When Co3RhAl4 [Im-3m, cubic] is calculated with MACE-MPA-0 (machine-learned potential), the volume of the conventional unit cell is 194.3 Å³ and the number of atoms in the cell is 16.
When FeGa12 [Im-3, cubic] is calculated with DFT (r2SCAN), the volume of the unit cell is 418.3 Å³ and the number of formula units Z is 2.
When LaRh [Cmcm, orthorhombic] is calculated with DFT-PBEsol, the volume of the conventional unit cell is 181.0 Å³ and the number of formula units Z is 4.
We ran DFT (r2SCAN) on NaCoPtO4 [Imma] and found that its volume of the unit cell (28 atoms) is 312.8 Å³ and its volume per atom is 11.17 Å³.
When SrLaRu2Si2 [P4mm, tetragonal] is calculated with r2SCAN+SOC, the volume of the unit cell (Z = 1) is 134.9 Å³.
When TaAuZn4 [P6/mmm] is calculated with rMS-RPBEl, the conventional cell volume (6 atoms) is 91.37 Å³.
When La2Pd [Pnma] is calculated with DFT (r2SCAN), the conventional cell volume is 351.0 Å³, the number of atoms in the cell is 12 and the volume per atom is 29.25 Å³.
We ran DFT (r2SCAN) on L21 Ni2VGa and found that its unit cell volume is 189.3 Å³ and its number of formula units Z is 4.